* CuZnBeAlTe4 (space group I-4): DFT-r2SCAN unit-cell volume (16 atoms) 422.6 Å³
* Ga4In2PSb5 (space group P3m1): DFT-r2SCAN volume of the conventional unit cell (Z = 1) 353.4 Å³
* WMoRu6 (space group P-6m2): DFT-PBE unit cell volume 114.2 Å³, number of atoms in the cell 8
* TiWAlSn3 (space group Cc): DFT-PBEsol unit-cell volume 481.7 Å³, number of atoms in the cell 24, volume per atom 20.07 Å³
* MgGe2Zn4O7 (space group R3m): DFT-r2SCAN unit cell volume (hexagonal axes) 544.7 Å³, number of formula units Z 3
* α-silicon nitride: DFT-PBE cell volume V 299.4 Å³, number of formula units Z 4
* Al2Nb2C3 (space group C2/m): DFT-r2SCAN unit-cell volume (Z = 2) 163.7 Å³
* AgGaAsBr (space group Cc): DFT-PBEsol volume of the conventional unit cell 414.3 Å³, number of formula units Z 4
* CaGa2Si2 (space group P6_3/mmc): DFT-PBEsol unit cell volume (10 atoms) 203.4 Å³
* CaSrZr2O6 (space group Cmmm): rigid-ion Morse (force field) volume of the unit cell 274.8 Å³, number of formula units Z 2
* MgCoB4 (space group Pbam): DFT-r2SCAN unit-cell volume 201.6 Å³, number of formula units Z 4
* NaMgSb (space group P4/nmm): rev-vdW-DF2 volume of the unit cell (6 atoms) 163.9 Å³
* NiCu4 (space group I4/m): DFT-PBEsol unit cell volume 110.7 Å³, number of atoms in the cell 10
* La2IrO5 (space group I4/m): DFT-PBEsol volume of the unit cell (Z = 4) 460.5 Å³, volume per atom 14.39 Å³
* Li2BaMg2Ga2 (space group R-3m): PET-OMAD-S (machine-learned potential) volume of the unit cell (hexagonal axes, 21 atoms) 495.5 Å³
* PtCu2Al2 (space group R3m): DFT-PBE conventional cell volume (hexagonal axes) 212.8 Å³, number of atoms in the cell 15
* ScAgAu3 (space group Cm): DFT-PBEsol unit cell volume (Z = 2) 171.9 Å³
* TaMoMnGe (space group F-43m): DFT-PBEsol volume of the conventional unit cell (16 atoms) 230.3 Å³
* Sb3O4F (space group Cc): r2SCAN+rVV10 volume of the conventional unit cell (32 atoms) 542.4 Å³, volume per atom 16.95 Å³
* HfRu4VN6 (space group P3m1): PET-OMat-S (machine-learned potential) volume of the conventional unit cell 122.5 Å³, number of atoms in the cell 12, volume per atom 10.21 Å³
* Al4Zr3C6 (space group R-3m): DFT-r2SCAN volume of the unit cell (hexagonal axes, 39 atoms) 474.8 Å³, volume per atom 12.17 Å³
* SrAuSi3 (space group I4mm): DFT-r2SCAN conventional cell volume (10 atoms) 194.1 Å³
* magnesium germanium phosphide (space group P-4m2): DFT-r2SCAN cell volume V 87.84 Å³, number of formula units Z 1
* TlUS3 (space group Pnma): r2SCAN+rVV10 unit cell volume 533.6 Å³, number of formula units Z 4
* Cu2InScO4 (space group C2/m): DFT (LDA) cell volume V (16 atoms) 206.0 Å³
* ordered Sn1.5SiGe0.5C2 (space group P1): PET-OMat-S+D3(BJ) (machine-learned potential) unit cell volume (10 atoms) 151.6 Å³
* AgCuAuSn (space group F-43m): PET-OMat-S (machine-learned potential) unit cell volume (Z = 4) 290.2 Å³
* YHfN2 (space group R-3m): DFT-PBEsol cell volume (hexagonal axes, 12 atoms) 150.8 Å³
* Sc3HfGa4 (space group Pmma): DFT-r2SCAN volume of the conventional unit cell (16 atoms) 294.9 Å³, volume per atom 18.43 Å³
* Na2SnCd2Te4 (space group C2/m): DFT-HSE06 unit-cell volume (18 atoms) 588.6 Å³, volume per atom 32.70 Å³
* AgInSnO4 (space group I-4): DFT-PBEsol unit cell volume (Z = 2) 251.9 Å³
* Au3AgSn2 (space group Cmcm): PET-MAD-S 1.6 (machine-learned potential) cell volume V 529.1 Å³, number of atoms in the cell 24